| crystal | space group | system | functional | result |
|---|---|---|---|---|
| Ta2O5 | Pmmn | - | hybrid DFT (HSE06) | maximum directional lattice thermal conductivity κ<sub>lat</sub> at T = 300 K (BTE with HSE06 force constants) 19.04 W/(m·K) |
| Y<sub>3</sub>Pd<sub>2</sub>AgIn<sub>3</sub> | No. 189 | - | DFT (r2SCAN) | median phonon energy weighted by contribution to the resistivity at 77 K 10 meV |
| MgPd<sub>5</sub>As | No. 123 | (100) surface plane, top layer half a plane of MgPd<sub>2</sub>, then Pd<sub>3</sub>As | DFT (r2SCAN) | surface energy 1.54 J/m² |
| PtSnSi | No. 166 | element: Sn | r2SCAN+rVV10, calibrated | tin-119 chemical isomer shift 2.31 mm/s |
| HfPt<sub>4</sub>Se<sub>9</sub>Te | No. 156 | (0001) biaxial strain, ε = +0.8% | rVV10 | atomic volume 23.3 Å3/atom |
| RbNaCdSe<sub>2</sub> | No. 119 | - | HSE03 | computed energy band gap 1.86 eV |
| EuCd<sub>2</sub>P<sub>2</sub> | No. 164 | - | DFT (r2SCAN) | perceptual lightness L* 66; CIE 1976 a* coordinate 0.00; CIE b* -8; C*<sub>ab</sub> 8 |
| orthorhombic GeS(100) grown on trigonal SrGeTeO<sub>6</sub>(11-22) | - | - | r2SCAN+rVV10 | work per unit area to separate the interface into two free surfaces 0.85 J/m²; shortest interfacial contact distance 1.78 angstrom; interface dipole potential step ΔV 0.11 eV |
| Pb3AlF9·H2O | P-1 | - | hybrid DFT (HSE06) | computed direct gap E<sub>g</sub>^dir 6.28 eV; computed band gap including spin-orbit coupling 5.74 eV; computed minimum vertical band gap in the presence of SOC 5.75 eV |
| NpCl3F | C2/m | - | r2SCAN+rVV10 | average electron effective mass 5.90 m_e |
| G-phase Hf<sub>6</sub>Co<sub>7</sub>Al<sub>16</sub> | - | - | DFT (r2SCAN) | logarithmic volume derivative of the magnetic moment 3.82; bulk modulus 143 GPa |
| hP16-WB3 | P63/mmc | C substituting for B, 1 in 36 | DFT-PBEsol | N(E) within ~0.4 eV of E<sub>F</sub> 0.124 states/eV per atom |